Calculated properties

strontium silver phosphide (SrAgP) (P-6m2)
functional: DFT-r2SCAN
Re εr at 633 nm wavelength: 15
imaginary part of the relative permittivity at 633 nm: 3.6